Within r2SCAN, CaMg2Au6 (space group Immm, No. 71) is found to have a reflectance (λ = 450 nm) of 62 %, a reflectance (λ = 550 nm) of 70 %, a reflectance (λ = 633 nm) of 69 % and a reflectance (λ = 650 nm) of 70 %. Within r²SCAN+rVV10, Sb2Se2S (space group R3m, No. 160) is found to have a m*_DOS (electrons) of 0.30 m0, an effective density of states in the conduction band at 300 K of 4.2e+18 cm⁻³, an energy separation between the two lowest conduction bands of 0.69 eV, an effective mass of a hole (m*_h) of 0.53 m0, a m_dh* of 0.78 m0 and an effective density of states at the valence band edge at 300 K of 1.7e+19 cm⁻³. Within r²SCAN+rVV10, Cs2FeGaS4 (space group C2) is found to have a total magnetic moment per atom of 0.0 μB per atom. Sn2GeSe6 (space group R-3) was studied in HSE06+D3(BJ), where its lowest ω_opt(Γ) (< 0 if imaginary) equals 60.19 1/cm.